DFT results

Ni2Cu4Sc5Mg [Cm, #8]; DFT-r2SCAN; unit-cell volume 390.1 Å³; number of atoms in the cell 24
PbZrMg2O6 [R3, #146]; DFT-PBEsol; unit-cell volume (hexagonal axes) 352.7 Å³; number of atoms in the cell 30
HgAu7 [I4/mmm, #139]; DFT-r2SCAN; unit-cell volume (Z = 2) 287.5 Å³
HfZnN2 [R-3m, #166]; DFT (LDA); unit-cell volume (hexagonal axes, 12 atoms) 128.3 Å³
Hf2S2SeTe [P3m1, #156]; PBE+D3(BJ) (remark: doubtful); unit-cell volume 145.1 Å³; number of formula units Z 1
Au6Pd [R-3m, #166]; DFT-r2SCAN; unit-cell volume (hexagonal axes) 362.4 Å³; number of formula units Z 3
wurtzite InP [P63mc, #186]; r2SCAN0; unit-cell volume 101.1 Å³; number of formula units Z 2
ReCs2Br6 [Fm-3m, #225]; r2SCAN+rVV10; unit-cell volume 1203 Å³; number of atoms in the cell 36
RbH2AsO4 [Fdd2, #43]; DFT-r2SCAN; unit-cell volume 917.1 Å³; number of atoms in the cell 64; volume per atom 14.33 Å³
Sn8Pt7CuTe8 [P1, #1]; r2SCAN+rVV10; unit-cell volume (24 atoms) 553.7 Å³; volume per atom 23.07 Å³
ZnIrVMg [F-43m, #216]; DFT-HSE06; unit-cell volume 227.0 Å³; number of formula units Z 4; volume per atom 14.19 Å³
InPtFeO5 [P1, #1]; r2SCAN+U; unit-cell volume 718.1 Å³; number of formula units Z 8